Calculated properties

trigonal Zr3Pt2NiGe3 (space group P3m1, #156)
functional: PET-OMat-S+D3(BJ) (machine-learned potential)
Hill shear modulus: 65.61 GPa
Hill Young's modulus E_H: 171.2 GPa
elastic tensor component C11: 234.2 GPa
elastic tensor component C12: 105.6 GPa
elastic tensor component C13: 96.91 GPa
elastic tensor component C33: 248.7 GPa

tetragonal Cs3Ag2Br (space group P4/mmm, #123)
functional: GGA-PBEsol
Hill shear modulus: 7.31 GPa
Hill Young's modulus E_H: 18.07 GPa
elastic tensor component C11: 19.29 GPa
elastic tensor component C12: 7.11 GPa
elastic tensor component C13: 7.52 GPa

hexagonal MnCrIr6 (space group P-6m2, #187)
functional: SevenNet-0 (machine-learned potential)
Hill shear modulus: 72.83 GPa
Hill Young's modulus E_H: 201.5 GPa
maximum zone-centre vibrational frequency of the computational cell: 195.6 cm⁻¹
enthalpy of mixing ΔH_mix from the P63/mmc end members CrIr3 and MnIr3: -7.607 meV atom⁻¹
isotropic Poisson ratio (VRH): 0.384
isotropic aggregate V_P: 4.514 km/s

Ti4Zn2ON (space group C2/m), 2 + 2 superlattice
functional: SevenNet-0 (machine-learned potential)
Hill shear modulus: 59.62 GPa
Hill Young's modulus E_H: 157.6 GPa
isotropic Poisson ratio (VRH): 0.322
isotropic aggregate V_P: 6.284 km/s
polycrystalline shear wave velocity: 3.220 km/s
θ_D from the mean sound velocity: 460.1 K

cubic TiAuCuZn (space group F-43m, #216)
functional: PET-OMat-S (machine-learned potential)
Hill shear modulus: 27.71 GPa
Hill Young's modulus E_H: 77.59 GPa
elastic tensor component C11: 135.8 GPa
elastic tensor component C12: 126.2 GPa
elastic tensor component C44: 70.96 GPa
isotropic Poisson ratio (VRH): 0.400

orthorhombic YAgSSe (space group Cmm2, #35)
functional: PET-OMat-S (machine-learned potential)
Hill shear modulus: 28.69 GPa
Hill Young's modulus E_H: 73.83 GPa
isotropic Poisson ratio (VRH): 0.287
isotropic aggregate V_P: 4.188 km/s
polycrystalline shear wave velocity: 2.290 km/s
θ_D from the mean sound velocity: 265.9 K

tetragonal SrAg2S2 (space group I4/mmm, #139)
functional: PET-OMAD-S (machine-learned potential)
Hill shear modulus: 21.75 GPa
Hill Young's modulus E_H: 59.05 GPa
elastic tensor component C11: 111.0 GPa
elastic tensor component C12: 54.43 GPa
elastic tensor component C13: 45.29 GPa
elastic tensor component C33: 110.7 GPa

monoclinic La2NTeF (space group C2/m, #12)
functional: PET-MAD-S 1.6 (machine-learned potential)
Hill shear modulus: 26.61 GPa
Hill Young's modulus E_H: 70.09 GPa
isotropic Poisson ratio (VRH): 0.317
isotropic aggregate V_P: 4.004 km/s
polycrystalline shear wave velocity: 2.072 km/s
θ_D from the mean sound velocity: 241.1 K